DFT results

| Formula | Symmetry | Functional | Result |
|---|---|---|---|
| MnBa₂S₃ | Pnma, orthorhombic | r2SCAN+rVV10 | Ba rms displacement from equilibrium along a, ⟨u_a²⟩^(1/2), at 298 K 0.102 Å; root mean square displacement (RMSD) of Ba along the crystallographic b axis at 298 K 0.093 Å; rms vibrational amplitude of barium in the c direction at 298 K 0.098 Å; Mn rms displacement from equilibrium along a, ⟨u_a²⟩^(1/2), at 298 K 0.098 Å; root mean square displacement (RMSD) of Mn along the crystallographic b axis at 298 K 0.097 Å; rms vibrational amplitude of manganese in the c direction at 298 K 0.100 Å |
| ZrNa₂Se₃ | C2/m, monoclinic | DFT (r2SCAN) | Na rms displacement from equilibrium along a, ⟨u_a²⟩^(1/2), at 298 K 0.148 Å; root mean square displacement (RMSD) of Na along the crystallographic b axis at 298 K 0.142 Å; rms vibrational amplitude of sodium in the c direction at 298 K 0.144 Å; Zr rms displacement from equilibrium along a, ⟨u_a²⟩^(1/2), at 298 K 0.102 Å; root mean square displacement (RMSD) of Zr along the crystallographic b axis at 298 K 0.099 Å; rms vibrational amplitude of zirconium in the c direction at 298 K 0.111 Å |
| Ba2AuSe | Pmmn | r2SCAN+rVV10 | Se rms displacement from equilibrium along a, ⟨u_a²⟩^(1/2), at 298 K 0.119 Å; root mean square displacement (RMSD) of Se along the crystallographic b axis at 298 K 0.118 Å; rms vibrational amplitude of selenium in the c direction at 298 K 0.121 Å |
| Ga₂KCl₇ | Pna2₁, orthorhombic | r2SCAN+rVV10 | Cl rms displacement from equilibrium along a, ⟨u_a²⟩^(1/2), at 298 K 0.189 Å; root mean square displacement (RMSD) of Cl along the crystallographic b axis at 298 K 0.192 Å; rms vibrational amplitude of chlorine in the c direction at 298 K 0.200 Å |
| Co2InSnO6 | R3 | r2SCAN+U | rms vibrational amplitude of cobalt in the c direction at 298 K 0.068 Å; rms vibrational amplitude of cobalt in a direction perpendicular to c at 298 K 0.059 Å; rms vibrational amplitude of indium in the c direction at 298 K 0.065 Å; rms vibrational amplitude of indium in a direction perpendicular to c at 298 K 0.061 Å; rms vibrational amplitude of tin in the c direction at 298 K 0.061 Å; rms vibrational amplitude of tin in a direction perpendicular to c at 298 K 0.054 Å |
| BaCoS₂O₈ | P-1, triclinic | r2SCAN+U | Ba rms displacement from equilibrium along a, ⟨u_a²⟩^(1/2), at 298 K 0.129 Å; root mean square displacement (RMSD) of Ba along the crystallographic b axis at 298 K 0.133 Å; rms vibrational amplitude of barium in the c direction at 298 K 0.096 Å; Co rms displacement from equilibrium along a, ⟨u_a²⟩^(1/2), at 298 K 0.106 Å; root mean square displacement (RMSD) of Co along the crystallographic b axis at 298 K 0.098 Å; rms vibrational amplitude of cobalt in the c direction at 298 K 0.093 Å |
| MgVC₂O₆ | R-3, rhombohedral | r2SCAN+U | rms vibrational amplitude of oxygen in the c direction at 298 K 0.092 Å; rms vibrational amplitude of oxygen in a direction perpendicular to c at 298 K 0.072 Å |
| TbNaSe₂ | R-3m, rhombohedral | r2SCAN+rVV10 | rms vibrational amplitude of sodium in the c direction at 298 K 0.126 Å; rms vibrational amplitude of sodium in a direction perpendicular to c at 298 K 0.139 Å; rms vibrational amplitude of terbium in the c direction at 298 K 0.104 Å; rms vibrational amplitude of terbium in a direction perpendicular to c at 298 K 0.084 Å; rms vibrational amplitude of selenium in the c direction at 298 K 0.096 Å; rms vibrational amplitude of selenium in a direction perpendicular to c at 298 K 0.091 Å |
| Zn4InGaO7 | P63/mmc | DFT (r2SCAN) | rms vibrational amplitude of zinc in the c direction at 298 K 0.082 Å; rms vibrational amplitude of zinc in a direction perpendicular to c at 298 K 0.083 Å; rms vibrational amplitude of indium in the c direction at 298 K 0.083 Å; rms vibrational amplitude of indium in a direction perpendicular to c at 298 K 0.061 Å; rms vibrational amplitude of gallium in the c direction at 298 K 0.075 Å; rms vibrational amplitude of gallium in a direction perpendicular to c at 298 K 0.064 Å |
| 9R-BaMnO3 | R-3m | r2SCAN+U | rms vibrational amplitude of barium in the c direction at 298 K 0.091 Å; rms vibrational amplitude of barium in a direction perpendicular to c at 298 K 0.074 Å; rms vibrational amplitude of manganese in the c direction at 298 K 0.056 Å; rms vibrational amplitude of manganese in a direction perpendicular to c at 298 K 0.060 Å; rms vibrational amplitude of oxygen in the c direction at 298 K 0.079 Å; rms vibrational amplitude of oxygen in a direction perpendicular to c at 298 K 0.080 Å |
| CuInTeS | I212121 | r2SCAN+rVV10 | Cu rms displacement from equilibrium along a, ⟨u_a²⟩^(1/2), at 298 K 0.136 Å; root mean square displacement (RMSD) of Cu along the crystallographic b axis at 298 K 0.139 Å; rms vibrational amplitude of copper in the c direction at 298 K 0.133 Å; In rms displacement from equilibrium along a, ⟨u_a²⟩^(1/2), at 298 K 0.117 Å; root mean square displacement (RMSD) of In along the crystallographic b axis at 298 K 0.112 Å; rms vibrational amplitude of indium in the c direction at 298 K 0.114 Å |
| V₃Ca₂O₈ | C2/m, monoclinic | r2SCAN+U | O rms displacement from equilibrium along a, ⟨u_a²⟩^(1/2), at 298 K 0.081 Å; root mean square displacement (RMSD) of O along the crystallographic b axis at 298 K 0.084 Å; rms vibrational amplitude of oxygen in the c direction at 298 K 0.081 Å |
| K2NiF4-type NiRb₂F₄ | - | r2SCAN+U | rms vibrational amplitude of rubidium in the c direction at 298 K 0.111 Å; rms vibrational amplitude of rubidium in a direction perpendicular to c at 298 K 0.115 Å; rms vibrational amplitude of nickel in the c direction at 298 K 0.091 Å; rms vibrational amplitude of nickel in a direction perpendicular to c at 298 K 0.081 Å; rms vibrational amplitude of fluorine in the c direction at 298 K 0.113 Å; rms vibrational amplitude of fluorine in a direction perpendicular to c at 298 K 0.114 Å |
| AgYCaTe₂Se | Cmcm, orthorhombic | r2SCAN+rVV10 | Ag rms displacement from equilibrium along a, ⟨u_a²⟩^(1/2), at 298 K 0.134 Å; root mean square displacement (RMSD) of Ag along the crystallographic b axis at 298 K 0.123 Å; rms vibrational amplitude of silver in the c direction at 298 K 0.125 Å; Ca rms displacement from equilibrium along a, ⟨u_a²⟩^(1/2), at 298 K 0.116 Å; root mean square displacement (RMSD) of Ca along the crystallographic b axis at 298 K 0.128 Å; rms vibrational amplitude of calcium in the c direction at 298 K 0.161 Å |
| Pt₂Se₃S | P-3m1, trigonal | r2SCAN+rVV10 | rms vibrational amplitude of platinum in the c direction at 298 K 0.111 Å; rms vibrational amplitude of platinum in a direction perpendicular to c at 298 K 0.065 Å; rms vibrational amplitude of selenium in the c direction at 298 K 0.110 Å; rms vibrational amplitude of selenium in a direction perpendicular to c at 298 K 0.080 Å; rms vibrational amplitude of sulfur in the c direction at 298 K 0.113 Å; rms vibrational amplitude of sulfur in a direction perpendicular to c at 298 K 0.080 Å |
| RhInF₆ | R-3, rhombohedral | DFT (r2SCAN) | rms vibrational amplitude of indium in the c direction at 298 K 0.078 Å; rms vibrational amplitude of indium in a direction perpendicular to c at 298 K 0.084 Å; rms vibrational amplitude of rhodium in the c direction at 298 K 0.072 Å; rms vibrational amplitude of rhodium in a direction perpendicular to c at 298 K 0.077 Å; rms vibrational amplitude of fluorine in the c direction at 298 K 0.117 Å; rms vibrational amplitude of fluorine in a direction perpendicular to c at 298 K 0.109 Å |